Simulation summary

Crystal  Space group  Method  States at the Fermi level [per eV per atom]
Mg$_6$IrZn$_5$ intermetallic  P2/m  r2SCAN  0.28